Simulation summary

HSE06 predicts that tetragonal MgCd3Se4 in P-4m2 has a volume of the conventional unit cell of 226.9 Å³ and a number of formula units Z of 1.

PBE gives orthorhombic Ca2In2O5 in Ima2 a volume of the unit cell of 526.2 Å³, a number of atoms in the cell of 36 and a volume per atom of 14.62 Å³.

PBEsol gives monoclinic ZrSi7C8 in Pm a volume of the conventional unit cell (16 atoms) of 176.1 Å³.

r²SCAN predicts that trigonal W2MoCo2Si4 in P3m1 has a unit cell volume (9 atoms) of 133.0 Å³ and a volume per atom of 14.78 Å³.

PBEsol predicts that monoclinic YIn3N4 in C2/m has a conventional cell volume of 416.3 Å³ and a number of atoms in the cell of 32.

r²SCAN predicts that ZrPt5Al2 in P4/mmm has a volume of the conventional unit cell of 122.5 Å³ and a number of atoms in the cell of 8.

PBEsol predicts that orthorhombic IrRh2Co2Ni3 in Fmmm has a volume of the unit cell of 377.7 Å³, a number of formula units Z of 4 and a volume per atom of 11.80 Å³.

LDA gives Pb4SnS5 in R-3m a unit cell volume (hexagonal axes) of 726.2 Å³ and a number of formula units Z of 3.